{"compound": "Sm2Au2Hg", "space_group": "#127", "system": "face: (0 0 1)", "method": "r2SCAN+rVV10, with faces that a learned potential relaxed and DFT didn't", "nanoparticle formation energy ΔEf at a size of 5 nm, using slab models relaxed only with a machine-learned interatomic potential [eV atom⁻¹]": -0.626}